Computed values

[Eliashberg theory (on r2SCAN's linear response, with PBEsol's spin-orbit correction)] CdNaSn (Imm2): coherence length without defects in r2SCAN, with any correction for spin-orbit coupling = 196 nm, product of λ and the phonons' mean square energy in r2SCAN, with any correction for spin-orbit coupling = 40 meV², logarithmic mean energy of the phonons that couple = 4.4 meV